Within PBEsol, V2Ga3Si (Fdd2, orthorhombic) is found to have a cell volume of 758.0 Å³ and a number of formula units Z of 8.
BaSc2TiO6 (R32, rhombohedral) was studied in MACE-MPA-0 (machine-learned potential), where its cell volume (hexagonal axes) equals 409.7 Å³ and its number of formula units Z equals 3.
Within r2SCAN, BiScO3 (Pnma, orthorhombic) is found to have a cell volume (Z = 4) of 261.5 Å³.
Within r2SCAN, Pb(BH4)2 (P-3m1, trigonal) is found to have a cell volume of 120.0 Å³ and a number of formula units Z of 1.
Ca2VWO6 (C2/m, monoclinic) was studied in r²SCAN+U, where its cell volume equals 234.6 Å³, its number of formula units Z equals 2 and its volume per atom equals 11.73 Å³.
Al3GaN4 (P3m1, trigonal) was studied in PBE, where its cell volume equals 174.6 Å³ and its number of formula units Z equals 2.
Within PET-OMat-S (machine-learned potential), Si2GeO6 (C2, monoclinic) is found to have a cell volume of 245.6 Å³, a number of atoms in the cell of 18 and a volume per atom of 13.64 Å³.
Within MACE-MPA-0 (machine-learned potential), Pb2LaNbS6 (Pmm2) is found to have a cell volume of 305.8 Å³ and a number of formula units Z of 1.
AgSn2Bi3 (P3m1, trigonal) was studied in r²SCAN+rVV10, where its cell volume (Z = 12) equals 2313 Å³ and its volume per atom equals 32.13 Å³.
SrSc2S4 (Pnma, orthorhombic) was studied in r2SCAN, where its cell volume (Z = 4) equals 607.9 Å³ and its volume per atom equals 21.71 Å³.
Cu2NiO2 (C2/c, monoclinic) was studied in r²SCAN+U, where its cell volume (Z = 4) equals 250.8 Å³.
Li2IrMoO6 (R-3, rhombohedral) was studied in PBE, where its cell volume (hexagonal axes) equals 308.5 Å³ and its number of atoms in the cell equals 30.